Computed values

Calculations on hexagonal In1 Pd1 Ti1 [P6_3/mmc, No. 194] with DFT-r2SCAN yield a unit cell volume of 103.4 Å³, a number of formula units Z of 2 and a volume per atom of 17.24 Å³.
With DFT-r2SCAN, we obtain for tetragonal Sc2 Sn1 Zr1 [P4/mmm, No. 123] a unit cell volume (4 atoms) of 91.08 Å³.
With DFT-PBE, we obtain for rhombohedral Cr1 K1 Se2 [R-3m, No. 166] a unit cell volume (hexagonal axes, Z = 3) of 285.8 Å³.
With r2SCAN+rVV10, we obtain for monoclinic Bi2 F7 Tl1 [P2_1/c, No. 14] a unit cell volume (40 atoms) of 656.8 Å³.
With DFT-r2SCAN, we obtain for monoclinic Al2 Fe6 N1 P1 [C2/m, No. 12] a unit cell volume of 238.5 Å³ and a number of atoms in the cell of 20.
Calculations on hexagonal Ca5 Cu1 Pb3 [P6_3/mcm, No. 193] with DFT-r2SCAN yield a unit cell volume (Z = 2) of 530.5 Å³ and a volume per atom of 29.47 Å³.
With r2SCAN+rVV10, we obtain for trigonal B18 Cl32 Co3 N18 Ni4 V9 [P3m1, No. 156] a unit cell volume (Z = 1) of 1377 Å³ and a volume per atom of 16.39 Å³.
Calculations on Ga3Po2Br5 [P1] with r2SCAN+rVV10 yield a unit cell volume (Z = 1) of 333.0 Å³ and a volume per atom of 33.30 Å³.
With r2SCAN+rVV10, we obtain for K2BaZn2Se4 [C2/m] a unit cell volume of 547.4 Å³ and a number of atoms in the cell of 18.
With DFT-r2SCAN, we obtain for tetragonal In4 Sc5 Zr1 [P4/mmm, No. 123] a unit cell volume (Z = 1) of 226.4 Å³ and a volume per atom of 22.64 Å³.
Calculations on monoclinic Mo2 Ta5 [C2/m, No. 12] with DFT-r2SCAN yield a unit cell volume (Z = 2) of 241.8 Å³ and a volume per atom of 17.27 Å³.
Calculations on trigonal C2 Si1 Zr1 [P3m1, No. 156] with PW91 yield a unit cell volume (8 atoms) of 107.3 Å³.
With revPBE+D3, we obtain for orthorhombic CaTa2O6 a unit cell volume of 449.3 Å³ and a number of atoms in the cell of 36.
Calculations on tetragonal Au1 Si2 [I4/mmm, No. 139] with DFT-r2SCAN yield a unit cell volume of 103.0 Å³ and a number of atoms in the cell of 6.
Calculations on RbTlCdSe2 [C2/m] with PET-OMat-S+D3(BJ) (machine-learned potential) yield a unit cell volume (20 atoms) of 652.0 Å³.
With DFT-r2SCAN, we obtain for cubic Ni1 Ti3 [Pm-3n, No. 223] a unit cell volume of 119.5 Å³ and a number of atoms in the cell of 8.
Calculations on cubic Cd2 Ge1 O4 [Fd-3m, No. 227] with DFT-r2SCAN yield a unit cell volume of 701.1 Å³ and a number of atoms in the cell of 56.
With DFT-PBEsol, we obtain for rhombohedral Ge5 Si4 Sn1 [R3m, No. 160] a unit cell volume (hexagonal axes) of 677.0 Å³, a number of formula units Z of 3 and a volume per atom of 22.57 Å³.
With HISS, we obtain for rhombohedral Ag1 Au1 F6 [R-3, No. 148] a unit cell volume (hexagonal axes, 24 atoms) of 433.5 Å³.
Calculations on monoclinic Al1 Co4 [C2/m, No. 12] with DFT-r2SCAN (remark: doubtful) yield a unit cell volume of 115.2 Å³ and a number of atoms in the cell of 10.
Calculations on C2F6 [R-3] with r2SCAN+rVV10 yield a unit cell volume (hexagonal axes) of 276.2 Å³, a number of atoms in the cell of 24 and a volume per atom of 11.51 Å³.
Calculations on hexagonal Mn1 S6 Ta3 [P6_322, No. 182] with r2SCAN+rVV10 yield a unit cell volume of 360.0 Å³, a number of atoms in the cell of 20 and a volume per atom of 18.00 Å³.
With MS1, we obtain for tetragonal Ba1 La1 Sr2 [P4/mmm, No. 123] a unit cell volume (4 atoms) of 214.5 Å³.
With DFT-r2SCAN, we obtain for NaYP2O7 [P21/m] a unit cell volume of 324.9 Å³, a number of atoms in the cell of 22 and a volume per atom of 14.77 Å³.
Calculations on trigonal C2 Nb1 Si1 [P3m1, No. 156] with PET-OMat-S (machine-learned potential) yield a unit cell volume of 149.4 Å³ and a number of atoms in the cell of 12.
Calculations on tetragonal Ga1 Pd3 Si4 Sr2 [P-4m2, No. 115] with DFT-r2SCAN yield a unit cell volume (Z = 1) of 186.2 Å³ and a volume per atom of 18.62 Å³.
Calculations on Ba2TiGeO6 [P4/mmm] with vdW-DF-C09 yield a unit cell volume (10 atoms) of 124.2 Å³.
With DFT-r2SCAN, we obtain for cubic Ag4 Al3 Cl1 O12 Si3 [P-43n, No. 218] a unit cell volume (Z = 2) of 701.5 Å³.
With r2SCAN+D3(BJ)-ATM, we obtain for orthorhombic Ga1 Mg1 Ti1 Zn1 [Pmmm, No. 47] a unit cell volume of 63.09 Å³ and a number of formula units Z of 1.
With PET-OMat-S (machine-learned potential), we obtain for BaTiO3 [P63/mmc] a unit cell volume of 151.9 Å³ and a number of atoms in the cell of 10.
Calculations on monoclinic Ag1 In1 Mg1 Sn1 [Cm, No. 8] with DFT-r2SCAN yield a unit cell volume (Z = 2) of 192.6 Å³.
Calculations on monoclinic Bi2 Co1 Ni1 O6 [P2_1/c, No. 14] with DFT-r2SCAN yield a unit cell volume (Z = 2) of 224.0 Å³.